Computed values

According to SevenNet-0 (machine-learned potential), Y9Al3SO2 (space group P-3m1) has a conventional cell volume (Z = 1) of 351.4 Å³ and a volume per atom of 23.43 Å³.
At the r²SCAN+rVV10 level, Rh2GeS5 (space group P-1) shows a unit-cell volume of 578.9 Å³ and a number of atoms in the cell of 32.
At the r2SCAN level, LiRh3Cu4In8 (space group Pm-3m) shows a unit cell volume (16 atoms) of 265.4 Å³.
At the rigid-ion Morse (force field) level, ordered Mg0.5Zn0.5O (space group Cmmm) shows a conventional cell volume (16 atoms) of 198.0 Å³ and a volume per atom of 12.38 Å³.
According to PBEsol, ordered Ge0.5Si0.5O2 (space group P21/c) has a unit-cell volume of 104.4 Å³, a number of atoms in the cell of 12 and a volume per atom of 8.696 Å³.
According to r2SCAN, inverse spinel cadmium indate (space group Imma) has a unit cell volume of 386.4 Å³, a number of atoms in the cell of 28 and a volume per atom of 13.80 Å³.
According to PBEsol, GdPd3 (space group Pm-3m) has a cell volume V of 67.64 Å³ and a number of atoms in the cell of 4.
At the r²SCAN+rVV10 level, C7H5IO2 (space group P21) shows a conventional cell volume (Z = 2) of 346.2 Å³.
According to Stillinger-Weber (force field), Cd2Zn3SeSTe3 (space group Cm) has a volume of the unit cell of 1095 Å³ and a number of formula units Z of 4.
According to r²SCAN+U, Mn2TiTcO6 (space group Pc) has a unit cell volume (Z = 2) of 218.2 Å³.
According to optB86b-vdW, Ba2NiWO6 (space group Fm-3m) has a conventional cell volume (Z = 4) of 524.0 Å³ and a volume per atom of 13.10 Å³.
At the r2SCAN level, BaFeN3 (space group Cmcm) shows a volume of the unit cell of 303.4 Å³ and a number of atoms in the cell of 20.
According to LDA, In2TeSe (space group P63mc) has a conventional cell volume of 245.2 Å³ and a number of formula units Z of 2.
According to r²SCAN+rVV10, CoRu2S6 (space group Pnnm) has a conventional cell volume of 269.5 Å³ and a number of formula units Z of 2.
At the r²SCAN+rVV10 level, BaCaMgAs2 (space group Cmc21) shows a unit-cell volume (Z = 4) of 559.0 Å³.
At the rev-vdW-DF2 level, LaAlPb (space group I41md) shows a cell volume V (12 atoms) of 341.6 Å³ and a volume per atom of 28.47 Å³.
At the r²SCAN+D4 level, silicon diselenide (SiSe2) (space group P21/c) shows a unit cell volume (12 atoms) of 321.7 Å³.
At the GAM level, Fe8Co (space group I4/mmm) shows a conventional cell volume (18 atoms) of 217.6 Å³.
According to LDA, titanium dioxide (TiO2) (space group Fd-3m) has a volume of the unit cell of 567.7 Å³ and a number of formula units Z of 8.
According to r2SCAN, HfAuCd2 (space group F-43m) has a unit cell volume (Z = 4) of 310.7 Å³.
At the r²SCAN+rVV10 level, In2GeSe (space group I-42d) shows a unit cell volume of 466.9 Å³ and a number of formula units Z of 4.
According to MS0, HfAg2Zn (space group Fm-3m) has a conventional cell volume of 271.7 Å³ and a number of atoms in the cell of 16.
At the PET-MAD-S 1.6 (machine-learned potential) level, zinc-blende gallium phosphide (space group F-43m) shows a unit cell volume of 161.8 Å³ and a number of atoms in the cell of 8.
At the LDA level, Mo4S5SeTe2 (space group Cm) shows a unit cell volume of 466.6 Å³, a number of formula units Z of 2 and a volume per atom of 19.44 Å³.
At the PET-OMAD-S+D3(BJ) (machine-learned potential) level, CsRbAgSbCl6 (space group F-43m) shows a cell volume of 1129 Å³ and a number of atoms in the cell of 40.
At the r2SCAN level, Pt7Sb (space group Fm-3m) shows a volume of the unit cell of 509.0 Å³ and a number of formula units Z of 4.
At the r2SCAN level, Rb2LiAuH4 (space group Fddd) shows a unit cell volume of 1239 Å³ and a number of atoms in the cell of 64.
According to r²SCAN+rVV10, K2PtP2 (space group Cmcm) has a unit cell volume of 514.4 Å³, a number of formula units Z of 4 and a volume per atom of 25.72 Å³.
According to r2SCAN, Mg4Sn3SiN8 (space group P3m1) has a unit cell volume of 209.8 Å³ and a number of formula units Z of 1.
According to BEEF-vdW, SnTeS4 (space group P2/m) has a cell volume of 159.0 Å³, a number of atoms in the cell of 6 and a volume per atom of 26.51 Å³.
According to r2SCAN, CePu4Co3 (space group P4/mbm) has a cell volume of 647.7 Å³, a number of atoms in the cell of 32 and a volume per atom of 20.24 Å³.
According to CHGNet 0.3.0 (machine-learned potential), GaSn2 (space group Fm-3m) has a conventional cell volume (12 atoms) of 329.9 Å³.